Calculated properties

Within DFT-LDA, D1a Ni₄Mo is found to have a volume of the conventional unit cell (Z = 2) of 109.3 Å³.